Simulation summary

When Mn3NbIn8 (P3m1, No. 156) (at 10 GPa) is calculated with PBEsol, the unit cell dimension a is 5.598 Å, the c is 8.374 Å, the density is 8.595 g/cc, the average nearest-neighbour interatomic distance is 2.725 Å and the average first-shell bond length around the In site is 2.920 Å.
When Cu2InGaTe4 (I-4, No. 82) is calculated with strained cells' stresses (r2SCAN), the longitudinal elastic constant c_l (input to AMSET) is 81 GPa.
When Cu2InAlTe4 (I-4, No. 82) is calculated with r2SCAN+rVV10, the splitting of the top two valence bands is 0.00 eV.
When TlAsO3 (P-31c, No. 163) is calculated with HSE06, the calculated band-gap energy is 2.95 eV.
We ran r2SCAN on MnCoIrGe (F-43m, No. 216) and found that its elastic stiffness constant C11 is 278 GPa, its elastic stiffness constant C12 is 185 GPa and its elastic stiffness constant C44 is 112 GPa.
When a substitutional Li impurity at the Zn site in ZnIn2SnP4 (I-42m, No. 121) is calculated with DD-RSH-CAM, the acceptor ionization energy (0/-) is 0.03 eV and the (0/-) acceptor level below the conduction band is 1.49 eV.
When NiZn2Ga (P6_3/mmc, No. 194) is calculated with r2SCAN, the electrical resistivity of a square nanowire 8 nm wide at 300 K (r2SCAN, with any SOC correction) is 16.0 μΩ-cm, the Drude relaxation time at 300 K (r2SCAN, with any spin-orbit correction) is 14.9 fs, the ρ_ph(77 K) from Ziman's formula (r2SCAN, with any SOC correction) is 1.31 μΩ-cm, the Drude plasma energy at the r2SCAN level, with any correction for the spin-orbit interaction is 6.47 eV, the phonon-limited TCR at 300 K (r2SCAN, including any SOC correction) is 0.358 % per K and the ratio of the largest to the smallest principal resistivity is 2.31.
We ran PET-OMat-S (machine-learned potential) on Pb5S4Te (R-3m) and found that its heat of formation is -0.51 eV per atom.
We ran r2SCAN on Y2PtZn (P2_1/m, No. 11) and found that its heat of formation is -0.88 eV per atom.
We ran r2SCAN on Rb3Y2ScO6 (C2/m) and found that its DOS effective mass m_d* of the conduction band is 1.3 m0, its effective density of states for electrons at T = 300 K is 3.5e+19 cm^-3, its splitting between the lowest and second-lowest conduction bands is 0.86 eV, its hole effective mass is 2.4 m0, its m_h* (DOS) is 8.9 m0 and its effective density of states for holes at T = 300 K is 6.7e+20 cm^-3.
When the (0001) IrGaSi6 surface (R-3m, No. 166) is calculated with r2SCAN, the E_surf is 1.14 J m⁻².
When YbZnSn (P6_3mc, No. 186) is calculated with r2SCAN with spin–orbit coupling (remark: The undoped crystal's own electrons and holes change the coefficient by 10 μV/K or more up to 10²¹ per cm³ at 300 K, up to 10²¹ at 600 K and up to 10²¹ at 900 K, and the second set's often at heavier doping and lower temperature too. Those values, of which some even have their sign reversed, hang on the overlap, and on giving electrons and holes the same relaxation time. r2SCAN can close a real gap), the intrinsic Seebeck coefficient along the a axis at 300 K is -60 uV/K, the intrinsic Seebeck coefficient along the a axis at 600 K is -69 uV/K, the intrinsic Seebeck coefficient along the a axis at 900 K is -68 uV/K, the Seebeck coefficient along c at zero doping and T = 300 K is -42 uV/K, the Seebeck coefficient along c at zero doping and T = 600 K is -56 uV/K and the Seebeck coefficient along c at zero doping and T = 900 K is -61 uV/K.
When TiNbPd2 (P4/mmm) is calculated with r2SCAN, the distance between nearest palladium atoms is 2.79 Å and the NN Ti–Nb separation is 2.79 Å.
We ran r2SCAN with spin–orbit coupling on K2NaP (P6_3/mmc, No. 194) and found that its hole-band spin splitting is 0.00 meV, its linear-in-k valence-band spin-splitting parameter is 0.00 eV Å, its spin splitting of the conduction band is 0.00 meV and its conduction band spin splitting parameter α_c is 0.00 eV Å.
When AlTa3(PO4)6 (R3, No. 146) is calculated with r2SCAN, the hull distance is 0.0 meV/atom, the atomization energy per atom is 6.15 eV per atom, the density is 4.03 g/cc and the energy of formation including the spin-orbit interaction is -2.737 eV per atom.
When Sc on BeTe(001) is calculated with r2SCAN with HSE06 band edges (remark: this method failed a lab check: a barrier's change between two contacts on one III–V crystal; this method failed a lab check: a barrier's change between two nitrides or other such compounds on Si or Ge), the Schottky barrier height for electrons is 0.48 eV and the Schottky barrier height for holes is 1.93 eV.